{"compound": "perovskite CaPbO3", "method": "r2SCAN", "cell volume V (Z = 4) [Å³]": 273.5}
{"compound": "Sr2HfPbO6", "space_group": "C2/m", "method": "MACE-MPA-0 (machine-learned potential)", "cell volume V [Å³]": 290.7, "number of formula units Z": 2}
{"compound": "β-O", "method": "rVV10", "remark": "doubtful", "volume of the conventional unit cell (hexagonal axes, 6 atoms) [Å³]": 106.0}
{"compound": "Zr2ReRu5B", "space_group": "I4mm", "method": "r2SCAN", "unit cell volume [Å³]": 262.1, "number of atoms in the cell": 18}